Simulation summary

Within r²SCAN, monoclinic Ba1 O14 Si4 Ta2 (Pc) is found to have a unit-cell volume of 614.5 Å³ and a number of atoms in the cell of 42. Within SevenNet-l3i5 (machine-learned potential), orthorhombic Ge1 O6 Si2 (C222) is found to have a unit-cell volume of 267.8 Å³, a number of atoms in the cell of 18 and a volume per atom of 14.88 Å³. Within PET-OMat-S (machine-learned potential), tetragonal Sr4 Zn1 (I4/mmm) is found to have a cell volume of 444.5 Å³, a number of formula units Z of 2 and a volume per atom of 44.45 Å³. Within GGA-PBEsol, Ag3O (P-31m) is found to have a cell volume V (8 atoms) of 118.1 Å³ and a volume per atom of 14.77 Å³. GaAlSb2 (R3m) was studied in PET-OMAD-S (machine-learned potential), where its volume of the unit cell (hexagonal axes) equals 346.0 Å³ and its number of formula units Z equals 3. orthorhombic NaH2AlCO5 (Imma) was studied in PET-OMat-S (machine-learned potential), where its unit-cell volume equals 404.7 Å³, its number of atoms in the cell equals 40 and its volume per atom equals 10.12 Å³. hexagonal N8 Si3 Zr3 (P-6) was studied in PET-MAD-S 1.6 (machine-learned potential), where its cell volume equals 189.9 Å³ and its number of formula units Z equals 1. Within HSE12s+SOC, monoclinic Ga1 La1 O1 S1 Se1 (P2_1/m) is found to have a volume of the unit cell (Z = 4) of 386.0 Å³. Within GGA-PBEsol, TiMoS5 (Pmn21) (remark: doubtful: the cell's symmetry or starting geometry may have kept it from a lower structure) is found to have a volume of the unit cell (Z = 2) of 319.9 Å³. tetragonal Cl4 Cs2 Yb1 (I4/mmm) was studied in SevenNet-0 (machine-learned potential), where its conventional cell volume equals 507.4 Å³ and its number of atoms in the cell equals 14. Within PET-OMAD-S (machine-learned potential), cubic As3 Ga2 P1 Sb2 (F-43m) is found to have a unit cell volume of 1733 Å³, a number of formula units Z of 8 and a volume per atom of 27.09 Å³. monoclinic La2 Ru3 Si6 Y1 (C2/m) was studied in PET-OMat-S (machine-learned potential), where its unit cell volume (24 atoms) equals 453.8 Å³ and its volume per atom equals 18.91 Å³.